{"compound": "ScZr", "space_group": "P4/mmm", "method": "r2SCAN", "volume of the unit cell [Å³]": 47.50, "number of formula units Z": 1, "volume per atom [Å³]": 23.75}
{"compound": "CuAl2AsSe2", "space_group": "I-4m2", "method": "HSE06", "volume of the unit cell [Å³]": 267.1, "number of formula units Z": 2}
{"compound": "Rb2Np3O8(TeO3)2", "space_group": "P-1", "method": "r2SCAN", "cell volume (21 atoms) [Å³]": 375.3}
{"compound": "Sn2SbCl", "space_group": "R-3m", "method": "WC", "volume of the unit cell (hexagonal axes) [Å³]": 347.5, "number of formula units Z": 3}
{"compound": "CH8N3O3P", "space_group": "P21", "method": "r2SCAN+rVV10", "volume of the unit cell [Å³]": 284.5, "number of formula units Z": 2}
{"compound": "Ba2HoPaSb4", "space_group": "P2/m", "method": "r2SCAN+rVV10", "unit cell volume [Å³]": 283.1, "number of formula units Z": 1}
{"compound": "Ca3RhBi3", "space_group": "P-3m1", "method": "r2SCAN", "unit cell volume (70 atoms) [Å³]": 2069}
{"compound": "Sr2CaP2O8", "space_group": "R-3m", "method": "MACE-MPA-0 (machine-learned potential)", "volume of the unit cell (hexagonal axes) [Å³]": 501.3, "number of formula units Z": 3}
{"compound": "GaAlN2", "space_group": "P3m1", "method": "PET-OMAD-S (machine-learned potential)", "unit-cell volume [Å³]": 43.72, "number of formula units Z": 1}
{"compound": "KAlH2F2", "space_group": "P4/mmm", "method": "r2SCAN+rVV10", "conventional cell volume [Å³]": 76.92, "number of formula units Z": 1, "volume per atom [Å³]": 12.82}
{"compound": "BaCaZnP2", "space_group": "Cmc21", "method": "SG4", "volume of the unit cell [Å³]": 478.2, "number of formula units Z": 4}
{"compound": "MgZnS2", "space_group": "P-4m2", "method": "HSE06", "volume of the conventional unit cell [Å³]": 85.44, "number of atoms in the cell": 4}
{"compound": "CaMg2Ag4", "space_group": "I4/mmm", "method": "PET-OMat-S (machine-learned potential)", "unit cell volume [Å³]": 292.4, "number of atoms in the cell": 14}
{"compound": "CaMg5", "space_group": "P6/mmm", "method": "r2SCAN", "unit cell volume (6 atoms) [Å³]": 159.4}
{"compound": "LiHTe", "space_group": "Ama2", "method": "PBEsol", "unit-cell volume (Z = 4) [Å³]": 266.8, "volume per atom [Å³]": 22.23}
{"compound": "copper indium selenide", "space_group": "P-4m2", "method": "r2SCAN+rVV10", "unit cell volume [Å³]": 96.84, "number of atoms in the cell": 4}